Compound & Space group & System & Functional & Result \\
\hline
Sc$_{2}$MoMn & #99 & - & DFT-r2SCAN & Mn quadrupolar coupling constant C$_{Q}$ (absolute value) 7.81 MHz; Mn NQR frequency ν$_{NQR}$ (highest line) 2.34 MHz \\
FeTiN2 & Pnma & - & DFT-r2SCAN & compression modulus 200 GPa \\
C$_{7}$H$_{13}$N$_{3}$O$_{3}$ & #4 & - & r²SCAN+rVV10 & average Bader charge of C 0.76 e; average Bader charge of H 0.19 e; average Bader charge of O -1.27 e; average Bader charge of N -1.34 e \\
Be$_{2}$PoTe & #122 & interstitial H atom (H$_\text{i}$) & the study of a defect in HSE06 (with r²SCAN's lattice and size correction) & HSE06 donor charge transition level below the conduction band minimum 1.80 eV; defect acceptor ionization energy E$_{A}$ − E$_{V}$ calculated with HSE06 0.58 eV; ionisation energy of the defect's deepest level with respect to the nearer band edge (HSE06) 0.58 eV; E$_{f}$(H_i⁺, E$_{F}$ = E$_{VBM}$) from HSE06 referenced to H$_{2}$(g) 1.55 eV \\
Ti11B24As & R-3m & - & DFT-r2SCAN & shear modulus 254 GPa; elastic modulus (E) 570 GPa \\
In2Ga3P4As & Imm2 & - & DFT-r2SCAN & effective mass of electrons 0.09 mₑ \\
SiGe & #186 & - & DFT-r2SCAN & lowest zone-center optical phonon frequency (negative if imaginary) 67.36 cm^-1; κ$_{l}$,avg (300 K) 103.5 W m⁻¹ K⁻¹; κ$_{lat}$ ⊥ c at 300 K 109.7 W m⁻¹ K⁻¹; c-axis lattice thermal conductivity at 300 K 91.13 W m⁻¹ K⁻¹; average lattice thermal conductivity of the isotopically pure crystal at 300 K 148.1 W m⁻¹ K⁻¹ \\
ScSb$_{3}$Te$_{6}$ & #166 & - & r²SCAN+rVV10 & area-normalized exfoliation energy 18.7 meV Å⁻²; depth of the highest occupied state below the vacuum level in an isolated layer 5.297 eV; areal magnetization of an isolated monolayer 0 μB per nm²; calculated difference between the minimum direct gap and the fundamental band gap of the freestanding monolayer 0.23 eV; calculated ΔE$_{g}$ (free-standing 1L − bulk) 0.16 eV \\
Hf3Pd12Au & P4/mmm & - & DFT-r2SCAN & interband ε$_{2}$ at 3 eV 18; interband ε$_{2}$ at 5 eV 7.5 \\
UCo$_{6}$Ge$_{6}$ & #191 & - & DFT-HSE06 & calculated band-gap energy 0.00 eV \\
C4H3ClO4 & P21/c & - & r²SCAN+rVV10 & formation energy -0.71 eV per atom \\
Sr3CaHf4O12 & Pm & Li on Sr's site, site 1a at 0.48 0 0.51 & r²SCAN with HSE06 band edges & zero-phonon line for electron capture in charge state 0 5.05 eV; lattice relaxation energy for electron capture by the 0 charge state 1.11 eV; average phonon energy for electron capture in charge state 0 48 meV; lower limit on the Huang–Rhys factor for electron capture by a center of charge 0 23.0; classical energy barrier to non-radiative electron capture by the defect in charge state 0 3.49 eV; free-to-bound emission peak (radiative electron capture, initial q = 0) 3.94 eV \\